Computed values

[DFT (r2SCAN)] KGdP2O7·2H2O [P21/c]: electric field gradient Vzz at K = -2.76 ×10²¹ V/m², EFG asymmetry (K) = 0.29, K quadrupolar coupling constant CQ (absolute value) = 4.03 MHz, highest NQR transition frequency for K = 2.04 MHz, electric field gradient Vzz at Gd = 7.43 ×10²¹ V/m², EFG asymmetry (Gd) = 0.32
[r2SCAN+rVV10] K5NaO2Se [P4/mmm]: electric field gradient Vzz at Na = -6.15 ×10²¹ V/m², EFG asymmetry (Na) = 0.00, Na quadrupolar coupling constant CQ (absolute value) = 15.5 MHz, highest NQR transition frequency for Na = 7.73 MHz, electric field gradient Vzz at O = 1.56 ×10²¹ V/m², EFG asymmetry (O) = 0.00
[DFT (r2SCAN)] Ca2RhIr3Ge4 [P-4m2]: electric field gradient Vzz at Ca = 0.96 ×10²¹ V/m², EFG asymmetry (Ca) = 0.26, Ca quadrupolar coupling constant CQ (absolute value) = 0.950 MHz, highest NQR transition frequency for Ca = 0.202 MHz, EFG asymmetry (Rh) = 0.00
[DFT (r2SCAN)] Na2AlUS5 [Cmc21]: electric field gradient Vzz at Al = -3.43 ×10²¹ V/m², EFG asymmetry (Al) = 0.28, Al quadrupolar coupling constant CQ (absolute value) = 12.2 MHz, highest NQR transition frequency for Al = 3.60 MHz
[r2SCAN+rVV10] Ba2Bi [P4/nmm]: electric field gradient Vzz at Bi = 1.18 ×10²¹ V/m², EFG asymmetry (Bi) = 0.00, Bi quadrupolar coupling constant CQ (absolute value) = 12.0 MHz, highest NQR transition frequency for Bi = 2.00 MHz
[r2SCAN+rVV10] AgTa4Se6S2 [C2/m]: electric field gradient Vzz at Ag = -2.96 ×10²¹ V/m², EFG asymmetry (Ag) = 0.01, electric field gradient Vzz at S = -1.79 ×10²¹ V/m², EFG asymmetry (S) = 0.22, S quadrupolar coupling constant CQ (absolute value) = 3.00 MHz, highest NQR transition frequency for S = 1.51 MHz
[r2SCAN+rVV10] Li2Pd(OH)6·2H2O [P21/c]: electric field gradient Vzz at Li = 0.123 ×10²¹ V/m², EFG asymmetry (Li) = 0.13, Li quadrupolar coupling constant CQ (absolute value) = 0.119 MHz, highest NQR transition frequency for Li = 0.060 MHz
[DFT (r2SCAN)] LuPtAl [Pnma]: electric field gradient Vzz at Lu = 12.4 ×10²¹ V/m², EFG asymmetry (Lu) = 0.01, Lu quadrupolar coupling constant CQ (absolute value) = 1045 MHz, highest NQR transition frequency for Lu = 224 MHz, electric field gradient Vzz at Al = -1.22 ×10²¹ V/m², EFG asymmetry (Al) = 0.93
[DFT (r2SCAN)] CaRh2Ga5 [Immm]: electric field gradient Vzz at Ca = 2.74 ×10²¹ V/m², EFG asymmetry (Ca) = 0.10, Ca quadrupolar coupling constant CQ (absolute value) = 2.70 MHz, highest NQR transition frequency for Ca = 0.578 MHz, electric field gradient Vzz at Rh = -5.83 ×10²¹ V/m², EFG asymmetry (Rh) = 0.57
[r2SCAN+rVV10] GaPTeS3 [P1]: electric field gradient Vzz at Ga = 2.46 ×10²¹ V/m², EFG asymmetry (Ga) = 0.98, Ga quadrupolar coupling constant CQ (absolute value) = 10.2 MHz, highest NQR transition frequency for Ga = 5.85 MHz, electric field gradient Vzz at P = -1.74 ×10²¹ V/m², EFG asymmetry (P) = 0.31
[DFT (r2SCAN)] HfNi4Si2 [P42/mnm]: electric field gradient Vzz at Hf = -5.87 ×10²¹ V/m², EFG asymmetry (Hf) = 0.52, Hf quadrupolar coupling constant CQ (absolute value) = 479 MHz, highest NQR transition frequency for Hf = 99.7 MHz, electric field gradient Vzz at Ni = 0.78 ×10²¹ V/m², EFG asymmetry (Ni) = 0.04
[DFT (r2SCAN)] EuSbO2I [Cmcm]: electric field gradient Vzz at Eu = 5.95 ×10²¹ V/m², EFG asymmetry (Eu) = 0.45, Eu quadrupolar coupling constant CQ (absolute value) = 130 MHz, highest NQR transition frequency for Eu = 37.6 MHz, electric field gradient Vzz at Sb = -25.4 ×10²¹ V/m², EFG asymmetry (Sb) = 0.19